DFT results

Mn(OH)Cl (space group Pnma), (101) surface, ending in Cl over Cl; r2SCAN+U+rVV10; occupied surface-state energy relative to the VBM: 0.53 eV; tensile surface stress τ averaged over in-plane directions: 0.7 N/m
CaB3O5(OH) (space group Pna21), (110) surface, ending in H over O and H; DFT (r2SCAN); occupied surface-state energy relative to the VBM: 1.26 eV; energy of the lowest unoccupied surface state below the CBM: 0.36 eV; tensile surface stress τ averaged over in-plane directions: -0.2 N/m
Na2Zn2Si2O7 (space group Ama2), (100) surface, ending in half a plane of Na over O; DFT (r2SCAN); occupied surface-state energy relative to the VBM: 0.31 eV; tensile surface stress τ averaged over in-plane directions: -0.3 N/m
lithium triniobate (LiNb3O8) (space group P21/c, No. 14), (10-1) face, top layer 4 O, then Nb; DFT (r2SCAN); occupied surface-state energy relative to the VBM: 0.93 eV; tensile surface stress τ averaged over in-plane directions: -0.4 N/m
(11-20) ferroelectric lithium niobate surface, top layer a half layer of O, then a half layer of O and O; DFT (r2SCAN); occupied surface-state energy relative to the VBM: 0.21 eV; tensile surface stress τ averaged over in-plane directions: 1.6 N/m
(001) hexagonal tungsten bronze-type aluminium fluoride surface, top layer a half layer of F, then F and Al; DFT (r2SCAN); occupied surface-state energy relative to the VBM: 2.45 eV; energy of the lowest unoccupied surface state below the CBM: 0.26 eV; tensile surface stress τ averaged over in-plane directions: 0.7 N/m
(101) Al4BaSb2O12 surface (space group I4/m, No. 87), top layer Al, then 2 O; DFT (r2SCAN); occupied surface-state energy relative to the VBM: 0.45 eV; energy of the lowest unoccupied surface state below the CBM: 0.75 eV; tensile surface stress τ averaged over in-plane directions: -0.3 N/m
(010) Sr3P14 surface (space group P21/c, No. 14), top layer a half layer of SrP2, then P; DFT (r2SCAN); occupied surface-state energy relative to the VBM: 0.19 eV; tensile surface stress τ averaged over in-plane directions: -0.1 N/m
(101) CuSrSF surface (space group P4/nmm, No. 129), top layer S, then CuF; DFT (r2SCAN); occupied surface-state energy relative to the VBM: 0.17 eV; energy of the lowest unoccupied surface state below the CBM: 0.22 eV; tensile surface stress τ averaged over in-plane directions: 0.5 N/m
SrMnO3 (space group Pm-3m), (211) surface, ending in half a plane of O over SrMnO; r2SCAN+U; occupied surface-state energy relative to the VBM: 0.46 eV; tensile surface stress τ averaged over in-plane directions: -0.9 N/m
Ba3SrNb2O9 (space group P63/m), (10-14) surface, ending in 2 O over O; DFT (r2SCAN); occupied surface-state energy relative to the VBM: 0.39 eV; energy of the lowest unoccupied surface state below the CBM: 0.50 eV; tensile surface stress τ averaged over in-plane directions: 0.7 N/m
(110) orthorhombic perovskite GaYO3 surface, top layer O, then a half layer of O and Y; DFT (r2SCAN); occupied surface-state energy relative to the VBM: 0.64 eV; energy of the lowest unoccupied surface state below the CBM: 0.36 eV; tensile surface stress τ averaged over in-plane directions: -0.2 N/m
tokyoite (Ba2MnV2O9H), (10-1) face, top layer BaO2, then 2 V; r2SCAN+U; occupied surface-state energy relative to the VBM: 0.12 eV; tensile surface stress τ averaged over in-plane directions: 0.1 N/m
(100) usovite-type V2CoCaBa2F14 surface, top layer a half layer of F, then Ba; r2SCAN+U; occupied surface-state energy relative to the VBM: 0.27 eV; tensile surface stress τ averaged over in-plane directions: 0.3 N/m
(110) BiGaPd2Zr2 surface (space group I-42d, No. 122), top layer BiGaPd2Zr2, then BiGaPd2Zr2; DFT (r2SCAN); occupied surface-state energy relative to the VBM: 0.26 eV; energy of the lowest unoccupied surface state below the CBM: 0.18 eV; tensile surface stress τ averaged over in-plane directions: 0.6 N/m
(010) CsUO5SeCl surface (space group P21/c, No. 14), top layer Cl, then O, O, USe, 2 O and O; DFT (r2SCAN); occupied surface-state energy relative to the VBM: 1.01 eV; tensile surface stress τ averaged over in-plane directions: -0.2 N/m